First-principles data

crystal; symmetry; theory; remark; result
Mg₁₇OsS₁₈; Pmmm; r2SCAN+rVV10; -; cell volume (Z = 1) 621.0 Å³
ZrTiMoN₃; Imm2; MACE-MPA-0 (machine-learned potential); -; "volume of the unit cell 128.6 Å³; number of atoms in the cell 12"
Ag2GeTe2S; Cmc21; r2SCAN; -; "volume of the unit cell (24 atoms) 671.8 Å³; volume per atom 27.99 Å³"
LiIn₂BiSeS; Imm2; PET-OMAD-S (machine-learned potential); -; "cell volume V (Z = 2) 337.6 Å³; volume per atom 28.13 Å³"
BaY₄Ca; P4/mmm; SCAN+rVV10; -; "cell volume 225.5 Å³; number of formula units Z 1; volume per atom 37.59 Å³"
cubic CsClO₄; -; r2SCAN; -; unit-cell volume (24 atoms) 492.0 Å³
La₃CuNi; Cmcm; PBEsol; -; "unit cell volume 492.5 Å³; number of atoms in the cell 20"
SrAlSn₃; I4mm; r2SCAN; -; "volume of the conventional unit cell (Z = 2) 287.1 Å³; volume per atom 28.71 Å³"
TlRh15(BO3)16; R-3; B3LYP; -; unit cell volume (hexagonal axes, 240 atoms) 2246 Å³
perovskite CaRuO₃; -; MACE-MPA-0 (machine-learned potential); -; "unit cell volume (20 atoms) 234.0 Å³; volume per atom 11.70 Å³"
Cr5PtPdNi3; Amm2; PBEsol; doubtful; "volume of the unit cell 238.9 Å³; number of atoms in the cell 20"
Ga6P5Sb; Cm; r2SCAN+rVV10; -; "volume of the conventional unit cell 514.0 Å³; number of formula units Z 2; volume per atom 21.42 Å³"